Simulation summary

## HfMoN (P4/nmm)
r2SCAN meta-GGA results
DOS at the Fermi level (SOC included): 0.35 per eV per atom